r2SCAN+D3(BJ)-ATM run on Y3Sb2Te (P-3m1) finished: unit cell volume (Z = 1) = 176.4 Å³
PBEsol run on Cd4 Hg1 Se5 (I-4, tetragonal) finished: conventional cell volume (20 atoms) = 565.3 Å³
PBEsol run on Al2 Ba1 O6 Zr1 (R32, rhombohedral) finished: cell volume V (hexagonal axes, Z = 3) = 325.0 Å³, volume per atom = 10.83 Å³
EAM (force field) run on Au1 Cu2 (P-3m1, trigonal) finished: conventional cell volume (3 atoms) = 39.49 Å³, volume per atom = 13.16 Å³
MACE-MPA-0+D3(BJ) (machine-learned potential) run on Cd1 Mg2 O4 Zn1 (R3m, rhombohedral) finished: volume of the conventional unit cell (hexagonal axes, 24 atoms) = 250.7 Å³
r2SCAN run on In1 Ti1 Zr1 (I4mm, tetragonal) finished: volume of the unit cell = 123.9 Å³, number of formula units Z = 2
r2SCAN+U+rVV10 run on LiCrGeO4 (Imma) finished: unit-cell volume (Z = 4) = 275.0 Å³
SevenNet-0 (machine-learned potential) run on Hf5 Pd3 (P4/mmm, tetragonal) finished: unit cell volume = 154.5 Å³, number of formula units Z = 1, volume per atom = 19.31 Å³
HISS run on Br2 Cl4 Cs2 Se1 (I4/mmm, tetragonal) finished: unit cell volume (18 atoms) = 597.0 Å³
r2SCAN+rVV10 run on Ga1 Ni1 Te2 (R-3m, rhombohedral) finished: volume of the unit cell (hexagonal axes, Z = 36) = 3335 Å³
r2SCAN run on In1 Ir2 Ta1 (P4/mmm, tetragonal) finished: volume of the unit cell (4 atoms) = 65.40 Å³
r2SCAN run on Ag1 Au6 Mn2 (C2/m, monoclinic) finished: conventional cell volume = 306.4 Å³, number of formula units Z = 2
r2SCAN+rVV10 run on Cl2 Cr3 S2 (P-1, triclinic) finished: cell volume V (7 atoms) = 132.2 Å³
PBEsol run on P2 Si1 Zn1 (P4/mmm, tetragonal) finished: cell volume V (Z = 1) = 58.13 Å³, volume per atom = 14.53 Å³
OFR2 run on Ba1 La2 Mg1 O5 (Immm, orthorhombic) finished: unit cell volume (Z = 2) = 273.6 Å³
PET-MAD-S 1.6 (machine-learned potential) run on Lu1 Si2 (I4_1/amd, tetragonal) finished: cell volume V (12 atoms) = 215.7 Å³